Computed values

IrPdSb [P2_1/m] | DFT-r2SCAN | energy above hull (E_hull) 91 meV atom⁻¹ | cohesive energy of the solid 4.84 eV/atom | DOS(EF) 0.20 per eV per atom | unenhanced Sommerfeld coefficient γ 1.41 mJ/(mol K²) | ρ_calc 13.16 g cm⁻³ | E_form (SOC) -0.225 eV/atom
SrMgZn4 [F-43m] | DFT-r2SCAN | energy above hull (E_hull) 92 meV atom⁻¹ | cohesive energy of the solid 1.70 eV/atom | DOS(EF) 0.38 per eV per atom | unenhanced Sommerfeld coefficient γ 5.40 mJ/(mol K²) | ρ_calc 5.35 g cm⁻³
AlB2 [P6/mmm] | DFT (LDA) | S at 298.15 K 34.92 J/(mol K); vs experiment: standard entropy = 34.73 J/(mol K) (298.15 K)
CaSiF6 [R-3] | DFT-r2SCAN | isochoric heat capacity CV at T = 50 K 32.0 J/(mol K) | isochoric heat capacity CV at T = 100 K 66.4 J/(mol K) | isochoric heat capacity CV at T = 200 K 120.0 J/(mol K) | isochoric heat capacity CV at T = 298 K 151.2 J/(mol K) | isochoric heat capacity CV at T = 600 K 184.0 J/(mol K) | isochoric heat capacity CV at T = 1000 K 193.6 J/(mol K)
Rb2PaF7 [C2/c] | DFT-r2SCAN | vibrational entropy at 50 K 44 J/(mol K) | vibrational entropy at 100 K 114 J/(mol K) | vibrational entropy at 200 K 230 J/(mol K) | vibrational entropy at 298 K 314 J/(mol K) | vibrational entropy at 600 K 478 J/(mol K) | vibrational entropy at 1000 K 603 J/(mol K)
Sc4RuAl [F-43m] | DFT-r2SCAN | energy above hull (E_hull) 28 meV atom⁻¹ | cohesive energy of the solid 4.75 eV/atom | DOS(EF) 0.89 per eV per atom | unenhanced Sommerfeld coefficient γ 12.60 mJ/(mol K²) | ρ_calc 4.12 g cm⁻³
Ba9In3N2 [P-3m1] | DFT-r2SCAN | energy above hull (E_hull) 0.0 meV atom⁻¹ | cohesive energy of the solid 3.04 eV/atom | DOS(EF) 0.75 per eV per atom | unenhanced Sommerfeld coefficient γ 24.8 mJ/(mol K²) | ρ_calc 4.95 g cm⁻³
Ni4CuGa [C2/m] | DFT-r2SCAN | energy above hull (E_hull) 95 meV atom⁻¹ | cohesive energy of the solid 4.31 eV/atom | DOS(EF) 0.87 per eV per atom | unenhanced Sommerfeld coefficient γ 12.36 mJ/(mol K²) | ρ_calc 9.23 g cm⁻³